First-principles data

| compound | symmetry | method | result |
|---|---|---|---|
| Pb₂Nb₂O₁₅Se₄ | C2/c | LAK | volume of the unit cell (Z = 4) 1484 Å³ |
| Mg2ScPO2 | I4/mmm | PBEsol | volume of the unit cell 161.0 Å³; number of atoms in the cell 12; volume per atom 13.42 Å³ |
| RuFeSr₃O₇ | I4mm | r2SCAN+U | volume of the unit cell (24 atoms) 316.1 Å³; volume per atom 13.17 Å³ |
| spinel Co₃S₄ | - | OFR2 | volume of the unit cell 810.3 Å³; number of formula units Z 8 |
| GeZnSi2O6 | R3 | PBEsol | volume of the unit cell (hexagonal axes, 30 atoms) 367.7 Å³ |
| Li₂S | P6₃/mmc | LDA | volume of the unit cell 90.31 Å³; number of atoms in the cell 6 |
| Mg2CuScS4 | I-42m | HSE06 | volume of the unit cell 352.2 Å³; number of formula units Z 2 |
| Cu₃Ag₂ | R3̄m | r2SCAN | volume of the unit cell (hexagonal axes, 15 atoms) 223.7 Å³ |
| Ga₅P₄As | I4̄ | r2SCAN | volume of the unit cell 414.3 Å³; number of atoms in the cell 20 |
| Ta₃Se₂ | I4/mmm | rVV10 | volume of the unit cell 201.5 Å³; number of atoms in the cell 10 |
| SiPt | Pm3̄m | HSE06 | volume of the unit cell (Z = 1) 28.37 Å³ |
| CuRbS | Cmcm | r2SCAN+rVV10 | volume of the unit cell 350.2 Å³; number of atoms in the cell 12; volume per atom 29.18 Å³ |
| NiPdFe | Amm2 | PBEsol | volume of the unit cell (Z = 4) 146.8 Å³ |
| InRhIrZr | I4̄m2 | r2SCAN-L | volume of the unit cell (Z = 2) 138.1 Å³ |
| WTiB₂ | Pmc2₁ | r2SCAN | volume of the unit cell (Z = 2) 82.00 Å³ |
| GaZn₂Y₃ | P3̄m1 | HSE06 | volume of the unit cell 137.8 Å³; number of atoms in the cell 6 |
| MgHgGe2As4 | I-4 | PET-OMat-S (machine-learned potential) | volume of the unit cell 416.7 Å³; number of atoms in the cell 16 |
| Al₂Ba₃Te₆ | C2/c | r2SCAN+rVV10 | volume of the unit cell (44 atoms) 1622 Å³ |
| ScMgGe₂ | P4/mmm | PBEsol | volume of the unit cell 72.19 Å³; number of formula units Z 1 |
| InNiMg₄ | C2/c | r2SCAN | volume of the unit cell (24 atoms) 488.4 Å³ |
| C15 Fe₂Y | Fd3̄m | revPBE | volume of the unit cell (Z = 8) 397.4 Å³ |
| ZnCdO₂ | P4̄m2 | LDA | volume of the unit cell (8 atoms) 105.2 Å³ |
| ZrTeHCl | R3m | HSE06+D3 | volume of the unit cell (hexagonal axes, Z = 3) 241.8 Å³; volume per atom 20.15 Å³ |
| In₂LiSbO₆ | Pmn2₁ | r2SCAN | volume of the unit cell 244.4 Å³; number of formula units Z 2 |